First-principles data

Si3CSn2 in Imm2, #44 was studied in PET-OMat-S (machine-learned potential), where its unit-cell volume (Z = 2) equals 249.5 Å³.
Within LDA, RbNaMgCdBi2 in Pmm2, #25 is found to have a unit-cell volume (6 atoms) of 188.4 Å³.
Within PET-MAD-S 1.6 (machine-learned potential), zinc-blende gallium bismuthide is found to have a unit-cell volume of 256.9 Å³, a number of atoms in the cell of 8 and a volume per atom of 32.12 Å³.
NaAsF6 (sodium hexafluoroarsenate) in R-3, #148 was studied in PBEsol, where its unit-cell volume (hexagonal axes, 24 atoms) equals 304.9 Å³ and its volume per atom equals 12.70 Å³.
ZrTi3O8 in I-42m, #121 was studied in PET-OMat-S (machine-learned potential), where its unit-cell volume equals 253.4 Å³, its number of atoms in the cell equals 24 and its volume per atom equals 10.56 Å³.
Within rev-vdW-DF2, SnZr2Te3Se3 in P3m1, #156 is found to have a unit-cell volume (Z = 1) of 254.3 Å³.
Within r2SCAN-L, Ti3SnC in Pm-3m, #221 is found to have a unit-cell volume of 75.90 Å³ and a number of atoms in the cell of 5.
Within PBEsol, rock-salt calcium sulfide in Fm-3m, #225 is found to have a unit-cell volume (Z = 4) of 178.6 Å³ and a volume per atom of 22.33 Å³.
Within optB88-vdW, Cr2S3Se in P3m1, #156 is found to have a unit-cell volume of 103.7 Å³, a number of atoms in the cell of 6 and a volume per atom of 17.29 Å³.
Within MACE-MPA-0 (machine-learned potential), TaVWSi6 in I4mm, #107 is found to have a unit-cell volume of 244.6 Å³ and a number of atoms in the cell of 18.
NiIr2Zn3 in Cmmm, #65 was studied in r2SCAN, where its unit-cell volume equals 155.6 Å³ and its number of atoms in the cell equals 12.
Within MACE-MPA-0 (machine-learned potential), Hg4SSe3 in Cm, #8 is found to have a unit-cell volume of 481.1 Å³ and a number of atoms in the cell of 16.
Within r2SCAN+D4, NbCBr in Pmmn, #59 is found to have a unit-cell volume of 123.3 Å³ and a number of atoms in the cell of 6.
Ca2ThTe2S2 in Cmmm, #65 was studied in SevenNet-0 (machine-learned potential), where its unit-cell volume (14 atoms) equals 437.7 Å³ and its volume per atom equals 31.27 Å³.
Ba2IrO4 in I4/mmm was studied in r2SCAN+rVV10, where its unit-cell volume equals 212.2 Å³ and its number of formula units Z equals 2.
Within r2SCAN, Ag2CdGeS3Te in P1, #1 is found to have a unit-cell volume of 398.9 Å³ and a number of atoms in the cell of 16.